Q: What does DFT (r2SCAN) give for thortveitite-type magnesium pyroarsenate?
A: The formation energy is -2.0 eV/atom.